| crystal | space group | functional | heat of formation [eV/atom] |
|---|---|---|---|
| cubic Hf3N4 | - | r²SCAN | -1.79 |
| AgCu2Sn4 | R-3m | PBEsol | -0.03 |